Formula; Symmetry; Theory; Volume of the conventional unit cell [Å³]; Number of formula units Z
cubic Sn₄Te₃Se; Pm-3m; PET-MAD-S 1.6 (machine-learned potential); 250.8; 1